First-principles data

| Crystal | Symmetry | Method | Result |
|---|---|---|---|
| MgMnO7P2 | C2, monoclinic | r2SCAN+U | separation of the two highest valence bands in the VBM spin channel 0.75 eV |
| Br6MnTl2Zn | I4, tetragonal | r2SCAN+U+rVV10 | separation of the two highest valence bands in the VBM spin channel 0.12 eV |
| FeHgO3 | P21/m, monoclinic | r2SCAN+U+rVV10 | separation of the two highest valence bands in the VBM spin channel 0.02 eV |
| FrSe3U | Pm-3m, cubic | r2SCAN+rVV10 | separation of the two highest valence bands in the VBM spin channel 0.00 eV |
| CsV(C2O4)2·6H2O | C2/m, monoclinic | r2SCAN+U+rVV10 | separation of the two highest valence bands in the VBM spin channel 0.09 eV; ΔE to VB top of opposite spin 1.03 eV |
| GeK2NpTe4 | P2/m, monoclinic | r2SCAN+rVV10 | separation of the two highest valence bands in the VBM spin channel 0.02 eV |
| RbPb2CeCl8 | P2/m | r2SCAN+U | separation of the two highest valence bands in the VBM spin channel 1.28 eV; ΔE to VB top of opposite spin 1.28 eV |
| Cu2GdO2PrS2 | P4mm, tetragonal | DFT-r2SCAN | separation of the two highest valence bands in the VBM spin channel 0.00 eV |
| CeCl6Cs2Li | Fm-3m, cubic | r2SCAN+U | separation of the two highest valence bands in the VBM spin channel 2.09 eV; ΔE to VB top of opposite spin 2.11 eV |
| SrN2 (strontium diazenide) | P42/mnm, tetragonal | DFT-r2SCAN | separation of the two highest valence bands in the VBM spin channel 0.10 eV |
| RbTl3Np2Se6 | C2/m | r2SCAN+rVV10 | separation of the two highest valence bands in the VBM spin channel 0.10 eV |
| AlCrS4Zn | Imma, orthorhombic | DFT-r2SCAN | separation of the two highest valence bands in the VBM spin channel 0.00 eV |
| Zn2FeCr3O8 | R-3m | r2SCAN+U | separation of the two highest valence bands in the VBM spin channel 0.08 eV |
| CuLa2S5Ti | Cmc21, orthorhombic | DFT-r2SCAN | separation of the two highest valence bands in the VBM spin channel 0.00 eV |
| K3S6TiY2 | C2/m, monoclinic | DFT-r2SCAN | separation of the two highest valence bands in the VBM spin channel 1.33 eV |
| BClCrF4 | C2/m, monoclinic | r2SCAN+U+rVV10 | separation of the two highest valence bands in the VBM spin channel 0.37 eV |